Computed values

1. Na4Ag2S3 (C2): r2SCAN conventional cell volume 829.8 Å³, number of atoms in the cell 36
2. Y2PdZnSn4 (P4/mmm): PET-OMat-S (machine-learned potential) conventional cell volume 184.2 Å³, number of atoms in the cell 8
3. Mg6InAl (P4/mmm): r2SCAN conventional cell volume 171.7 Å³, number of formula units Z 1, volume per atom 21.46 Å³
4. AlSc6InN8 (C2/m): PET-OMat-S+D3(BJ) (machine-learned potential) conventional cell volume 354.9 Å³, number of formula units Z 2
5. HgMg2S3 (Cm): PBEsol conventional cell volume 281.5 Å³, number of atoms in the cell 12
6. BaCa4Ag2 (P2_1/m): r2SCAN conventional cell volume (Z = 2) 500.5 Å³
7. AuSbO2 (P6_3/mmc): optPBE-vdW conventional cell volume 143.1 Å³, number of atoms in the cell 8, volume per atom 17.88 Å³
8. Ge4SSe3 (P21/m): rVV10 conventional cell volume 390.1 Å³, number of atoms in the cell 16
9. Sr3ZnIn2 (P4/mmm): PET-OMat-S (machine-learned potential) conventional cell volume 195.9 Å³, number of atoms in the cell 6
10. A-type Y2O3: MS0 conventional cell volume (Z = 1) 67.91 Å³
11. MnAu (Pm-3m): LDA (remark: not the ground state) conventional cell volume (Z = 1) 30.11 Å³
12. K2SrPuO4 (P2/m): r2SCAN+U conventional cell volume (8 atoms) 139.4 Å³